Computed values

At the LDA level, Sn₃Zr₅ (P6₃/mcm, hexagonal) shows an average formation energy E_f for a vacancy set of 2.47 eV. According to r2SCAN, PtSnSr (Pnma, orthorhombic) has an average formation energy E_f for a vacancy set of 1.25 eV. According to r2SCAN, Co2TiGe (Fm-3m) has an average formation energy E_f for a vacancy set of 1.13 eV.